We ran DFT (r2SCAN) on Cd3HgSe4 [R3m] and found that its unit-cell volume (hexagonal axes) is 696.5 Å³ and its number of atoms in the cell is 24.
We ran rVV10 on TaNb2Te6H3 [Cm] and found that its cell volume V (Z = 2) is 508.4 Å³.
When Sr3PbSn2O9 [P-3m1] is calculated with MACE-MPA-0 (machine-learned potential), the conventional cell volume (15 atoms) is 218.0 Å³.
When VRuIr6 [Pm-3m] is calculated with DFT (r2SCAN), the unit cell volume is 446.1 Å³ and the number of formula units Z is 4.
We ran DFT-PBEsol on Mo6PtRh [Pm-3] and found that its cell volume V is 120.9 Å³ and its number of formula units Z is 1.
When zinc silicon nitride [P-6m2] is calculated with r2SCAN+D3(BJ)-ATM, the cell volume V (Z = 1) is 45.67 Å³.
We ran r2SCAN+rVV10 on Ca2P [I4/mmm] and found that its unit cell volume is 304.3 Å³, its number of formula units Z is 4 and its volume per atom is 25.36 Å³.
We ran DFT (r2SCAN) on 3R delafossite YCuO2 and found that its conventional cell volume (hexagonal axes, 12 atoms) is 184.2 Å³.